Calculated properties

orthorhombic Mg2GeTe4 in Pnma (temperature: 900, bands: hse06, carriers: holes, doping: 19) was studied in AMSET without the carriers' screening of phonons (r2SCAN's bands fitted to HSE06's, with spin-orbit coupling), where its p-type Seebeck coefficient S (10¹⁹ cm⁻³, 900 K, AMSET) equals 450 uV/K, its peak thermoelectric power factor (PF) for holes calculated with AMSET at 900 K equals 6.2 μW/(cm K²), its maximum p-type power factor along the best axis at 900 K from AMSET equals 9.1 μW/(cm K²), its p-type power factor anisotropy at 900 K (AMSET, best-axis peak over worst-axis value at the same doping) equals 2.4 and its ZT_max (p-type, T = 900 K, κ_ph assumed) equals 0.45.